Simulation summary

Within r2SCAN+U+rVV10, tetragonal Ca2FeO3Br (P4/nmm) is found to have an electron effective mass of 20.00 m₀. Within r²SCAN, Mg6Ga5Al (Immm) is found to have a Ga 4s orbital occupancy per atom of 1.5, a band center ε_4s − E_F of occupied Ga states of -6.05 eV, a Ga 4p orbital occupancy per atom of 2.8, a band center ε_4p − E_F of occupied Ga states of -3.07 eV, an Al 3p orbital occupancy per atom of 2.7 and a band center ε_3p − E_F of occupied Al states of -3.34 eV. Within r2SCAN+rVV10, monoclinic C23H38N2O (C2) is found to have a distance to the convex hull of 92 meV per atom, a cohesive energy per atom of 4.51 eV per atom and a mass density of 1.20 g/cm³. Ba2ZnHfS5 (Cmc21) was studied in HSE, where its calculated band gap E_g equals 1.92 eV. Within GGA-PBEsol, monoclinic CuBTeSe (Cc) is found to have a lowest zone-centre optic mode frequency (negative when imaginary) of 70.57 cm-1. zinc blende magnesium selenide (F-43m) (-2.25% (110) biaxial strain) was studied in r²SCAN (remark: without LO-TO splitting), where its ω_max(Γ) equals 284 cm-1. KNbTeO6 (Ima2) was studied in r²SCAN, where its ΔH_f equals -2.04 eV per atom. AlCO4 (P-1) was studied in r2SCAN+rVV10, where its mass density equals 2.36 g/cm³, its energy relative to competing phases equals 40 meV per atom and its cohesive energy per atom equals 5.87 eV per atom.